{"compound": "Hf5B6", "space_group": "Cmmm", "method": "DFT (r2SCAN)", "reflectivity for light of wavelength 450 nm [%]": 39, "reflectivity for light of wavelength 550 nm [%]": 42, "reflectivity for light of wavelength 633 nm [%]": 43, "reflectivity for light of wavelength 650 nm [%]": 43}
{"compound": "Cu2TiIn", "space_group": "P63/mmc", "method": "DFT (r2SCAN)", "reflectivity for light of wavelength 450 nm [%]": 44, "reflectivity for light of wavelength 550 nm [%]": 51, "reflectivity for light of wavelength 633 nm [%]": 49, "reflectivity for light of wavelength 650 nm [%]": 50}
{"compound": "TaAuAl", "space_group": "P4/nmm", "method": "DFT (r2SCAN)", "reflectivity for light of wavelength 450 nm [%]": 48, "reflectivity for light of wavelength 550 nm [%]": 57, "reflectivity for light of wavelength 633 nm [%]": 56, "reflectivity for light of wavelength 650 nm [%]": 56}
{"compound": "Ca2Rh5AlP2", "space_group": "P4/mbm", "method": "DFT (r2SCAN)", "reflectivity for light of wavelength 450 nm [%]": 46, "reflectivity for light of wavelength 550 nm [%]": 52, "reflectivity for light of wavelength 633 nm [%]": 50, "reflectivity for light of wavelength 650 nm [%]": 51}
{"compound": "NpAm2O6", "space_group": "P-3m1", "method": "r2SCAN+U", "reflectivity for light of wavelength 450 nm [%]": 12, "reflectivity for light of wavelength 550 nm [%]": 13, "reflectivity for light of wavelength 633 nm [%]": 10, "reflectivity for light of wavelength 650 nm [%]": 10}
{"compound": "La6SeBr8", "space_group": "R-3", "method": "r2SCAN+rVV10", "reflectivity for light of wavelength 450 nm [%]": 35, "reflectivity for light of wavelength 550 nm [%]": 45, "reflectivity for light of wavelength 633 nm [%]": 39, "reflectivity for light of wavelength 650 nm [%]": 37}
{"compound": "La2MgAg3", "space_group": "P-3m1", "method": "DFT (r2SCAN)", "reflectivity for light of wavelength 450 nm [%]": 46, "reflectivity for light of wavelength 550 nm [%]": 56, "reflectivity for light of wavelength 633 nm [%]": 60, "reflectivity for light of wavelength 650 nm [%]": 61}
{"compound": "Mg4Ag2Ga5", "space_group": "P2/m", "method": "DFT (r2SCAN)", "reflectivity for light of wavelength 450 nm [%]": 78, "reflectivity for light of wavelength 550 nm [%]": 82, "reflectivity for light of wavelength 633 nm [%]": 82, "reflectivity for light of wavelength 650 nm [%]": 82}
{"compound": "Ca2MgPd4Sn3", "space_group": "P-4m2", "method": "DFT (r2SCAN)", "reflectivity for light of wavelength 450 nm [%]": 45, "reflectivity for light of wavelength 550 nm [%]": 63, "reflectivity for light of wavelength 633 nm [%]": 70, "reflectivity for light of wavelength 650 nm [%]": 70}
{"compound": "TiNiPtGa", "space_group": "I-4m2", "method": "DFT (r2SCAN)", "reflectivity for light of wavelength 450 nm [%]": 49, "reflectivity for light of wavelength 550 nm [%]": 55, "reflectivity for light of wavelength 633 nm [%]": 53, "reflectivity for light of wavelength 650 nm [%]": 52}
{"compound": "Zr3Al4C6", "space_group": "R-3m", "method": "DFT (r2SCAN)", "reflectivity for light of wavelength 450 nm [%]": 31, "reflectivity for light of wavelength 550 nm [%]": 26, "reflectivity for light of wavelength 633 nm [%]": 29, "reflectivity for light of wavelength 650 nm [%]": 31}
{"compound": "Zr5InPb3", "space_group": "P63/mcm", "method": "DFT (r2SCAN)", "reflectivity for light of wavelength 450 nm [%]": 46, "reflectivity for light of wavelength 550 nm [%]": 47, "reflectivity for light of wavelength 633 nm [%]": 51, "reflectivity for light of wavelength 650 nm [%]": 52}
{"compound": "Co2Rh3", "space_group": "C2/m", "method": "DFT (r2SCAN)", "reflectivity for light of wavelength 450 nm [%]": 68, "reflectivity for light of wavelength 550 nm [%]": 73, "reflectivity for light of wavelength 633 nm [%]": 75, "reflectivity for light of wavelength 650 nm [%]": 75}
{"compound": "BaIn6Ga2", "space_group": "P4/mmm", "method": "DFT (r2SCAN)", "reflectivity for light of wavelength 450 nm [%]": 73, "reflectivity for light of wavelength 550 nm [%]": 78, "reflectivity for light of wavelength 633 nm [%]": 76, "reflectivity for light of wavelength 650 nm [%]": 76}
{"compound": "ordered K0.5Li0.5AgCl3", "space_group": "P1", "method": "r2SCAN+rVV10", "reflectivity for light of wavelength 450 nm [%]": 13, "reflectivity for light of wavelength 550 nm [%]": 23, "reflectivity for light of wavelength 633 nm [%]": 29, "reflectivity for light of wavelength 650 nm [%]": 30}
{"compound": "CaCu2ZnGa", "space_group": "Imm2", "method": "DFT (r2SCAN)", "reflectivity for light of wavelength 450 nm [%]": 65, "reflectivity for light of wavelength 550 nm [%]": 76, "reflectivity for light of wavelength 633 nm [%]": 75, "reflectivity for light of wavelength 650 nm [%]": 74}
{"compound": "CuAuBe4", "space_group": "F-43m", "method": "DFT (r2SCAN)", "reflectivity for light of wavelength 450 nm [%]": 36, "reflectivity for light of wavelength 550 nm [%]": 44, "reflectivity for light of wavelength 633 nm [%]": 50, "reflectivity for light of wavelength 650 nm [%]": 51}
{"compound": "ScNi2Si2", "space_group": "P4/nmm", "method": "DFT (r2SCAN)", "reflectivity for light of wavelength 450 nm [%]": 45, "reflectivity for light of wavelength 550 nm [%]": 42, "reflectivity for light of wavelength 633 nm [%]": 49, "reflectivity for light of wavelength 650 nm [%]": 49}
{"compound": "Ca2ScZrAs4", "space_group": "P2/m", "method": "DFT (r2SCAN)", "reflectivity for light of wavelength 450 nm [%]": 28, "reflectivity for light of wavelength 550 nm [%]": 39, "reflectivity for light of wavelength 633 nm [%]": 38, "reflectivity for light of wavelength 650 nm [%]": 38}
{"compound": "Hf2Pd9In", "space_group": "P4/mmm", "method": "DFT (r2SCAN)", "reflectivity for light of wavelength 450 nm [%]": 63, "reflectivity for light of wavelength 550 nm [%]": 60, "reflectivity for light of wavelength 633 nm [%]": 59, "reflectivity for light of wavelength 650 nm [%]": 59}
{"compound": "Hf2Ni2Ir", "space_group": "P4/mbm", "method": "DFT (r2SCAN)", "reflectivity for light of wavelength 450 nm [%]": 45, "reflectivity for light of wavelength 550 nm [%]": 53, "reflectivity for light of wavelength 633 nm [%]": 56, "reflectivity for light of wavelength 650 nm [%]": 57}
{"compound": "Sc2Pd9Cu", "space_group": "P4/mmm", "method": "DFT (r2SCAN)", "reflectivity for light of wavelength 450 nm [%]": 64, "reflectivity for light of wavelength 550 nm [%]": 58, "reflectivity for light of wavelength 633 nm [%]": 48, "reflectivity for light of wavelength 650 nm [%]": 47}
{"compound": "Sc5Pt2Au", "space_group": "Pbam", "method": "DFT (r2SCAN)", "reflectivity for light of wavelength 450 nm [%]": 36, "reflectivity for light of wavelength 550 nm [%]": 45, "reflectivity for light of wavelength 633 nm [%]": 52, "reflectivity for light of wavelength 650 nm [%]": 54}
{"compound": "Li2Mg8Ni", "space_group": "C2/m", "method": "DFT (r2SCAN)", "reflectivity for light of wavelength 450 nm [%]": 79, "reflectivity for light of wavelength 550 nm [%]": 80, "reflectivity for light of wavelength 633 nm [%]": 78, "reflectivity for light of wavelength 650 nm [%]": 77}
{"compound": "CuRhIrS4", "space_group": "Imma", "method": "DFT (r2SCAN)", "reflectivity for light of wavelength 450 nm [%]": 41, "reflectivity for light of wavelength 550 nm [%]": 40, "reflectivity for light of wavelength 633 nm [%]": 35, "reflectivity for light of wavelength 650 nm [%]": 35}
{"compound": "Zr2Pt", "space_group": "I4/mcm", "method": "DFT (r2SCAN)", "reflectivity for light of wavelength 450 nm [%]": 52, "reflectivity for light of wavelength 550 nm [%]": 56, "reflectivity for light of wavelength 633 nm [%]": 58, "reflectivity for light of wavelength 650 nm [%]": 59}
{"compound": "Mg8Rh2Ga", "space_group": "C2/m", "method": "DFT (r2SCAN)", "reflectivity for light of wavelength 450 nm [%]": 64, "reflectivity for light of wavelength 550 nm [%]": 67, "reflectivity for light of wavelength 633 nm [%]": 66, "reflectivity for light of wavelength 650 nm [%]": 66}
{"compound": "Ca9Sb3N2", "space_group": "P-3m1", "method": "r2SCAN+rVV10", "reflectivity for light of wavelength 450 nm [%]": 32, "reflectivity for light of wavelength 550 nm [%]": 19, "reflectivity for light of wavelength 633 nm [%]": 22, "reflectivity for light of wavelength 650 nm [%]": 26}
{"compound": "Zr2MoIr", "space_group": "P4/mmm", "method": "DFT (r2SCAN)", "reflectivity for light of wavelength 450 nm [%]": 56, "reflectivity for light of wavelength 550 nm [%]": 54, "reflectivity for light of wavelength 633 nm [%]": 55, "reflectivity for light of wavelength 650 nm [%]": 55}
{"compound": "YCoSi", "space_group": "P4/nmm", "method": "DFT (r2SCAN)", "reflectivity for light of wavelength 450 nm [%]": 37, "reflectivity for light of wavelength 550 nm [%]": 47, "reflectivity for light of wavelength 633 nm [%]": 47, "reflectivity for light of wavelength 650 nm [%]": 47}
{"compound": "La3Pt", "space_group": "Pnma", "method": "DFT (r2SCAN)", "reflectivity for light of wavelength 450 nm [%]": 56, "reflectivity for light of wavelength 550 nm [%]": 66, "reflectivity for light of wavelength 633 nm [%]": 68, "reflectivity for light of wavelength 650 nm [%]": 68}
{"compound": "BiAs3", "space_group": "Pmm2", "method": "r2SCAN+rVV10", "reflectivity for light of wavelength 450 nm [%]": 68, "reflectivity for light of wavelength 550 nm [%]": 65, "reflectivity for light of wavelength 633 nm [%]": 64, "reflectivity for light of wavelength 650 nm [%]": 64}